| Crystal | Symmetry | Method | Result |
|---|---|---|---|
| NaIF6 | R-3m, rhombohedral | DFT (LDA) | conventional cell volume (hexagonal axes, Z = 3) 369.8 Å³ |
| rock-salt NbC | - | DFT (LDA) | volume of the unit cell 86.11 Å³; number of formula units Z 4 |
| intermetallic Sc4MgZnGa2 | P4/mmm, tetragonal | DFT-PBEsol | unit-cell volume 150.6 Å³; number of formula units Z 1 |
| L10 NiFe | P4/mmm | DFT (r2SCAN) | volume of the conventional unit cell (Z = 1) 22.29 Å³ |
| tantalum ruthenium nitride Ta3RuN4 | P-3m1, trigonal | DFT (r2SCAN) | unit cell volume 84.46 Å³; number of formula units Z 1 |
| LaYBi | Cmcm | r2SCAN+rVV10 | unit cell volume (Z = 4) 374.4 Å³; volume per atom 31.20 Å³ |
| gallium arsenide GaAs | - | DFT-PBE | cell volume 189.9 Å³; number of atoms in the cell 8; volume per atom 23.74 Å³ |
| Cd2P2Se6 | R-3, rhombohedral | r2SCAN+rVV10 | unit cell volume (hexagonal axes) 744.3 Å³; number of atoms in the cell 30 |
| Ge5As | C2/m, monoclinic | hybrid DFT (HSE06) | conventional cell volume (Z = 2) 232.9 Å³ |
| SrPdIn2Ga2 | Cmc21 | hybrid DFT (HSE06) | conventional cell volume 541.0 Å³; number of formula units Z 4; volume per atom 22.54 Å³ |
| barium lead indium oxide BaPbIn4O8 | Pm, monoclinic | SevenNet-l3i5 (machine-learned potential) | cell volume V (Z = 1) 280.0 Å³ |
| ZnHfRuO6 | P42nm | DFT (r2SCAN) | volume of the conventional unit cell (18 atoms) 204.5 Å³ |